Computed values

Task: estimate the r2SCAN result for HfZrTiNi3PdAs4 (Pm).
Answer: shear modulus 66.4 GPa, E 173 GPa, Poisson coefficient 0.30, D_calc 8.47 g/cm3, bulk modulus B 144 GPa and universal anisotropy index (5G_V/G_R + K_V/K_R − 6) 0.12

Q: What does r2SCAN+U shifted to the HSE06 gap give for Cu2Mn(AsO4)2 (P-1)?
A: The long-wavelength refractive index is 1.97, the clamped-ion dielectric permittivity ε(∞) is 3.88, the index of refraction at 589 nm is 2.10, the Δn(λ → ∞) is 0.083, the birefringence Δn at 589 nm is 0.127 and the reciprocal dispersive power is 5.3.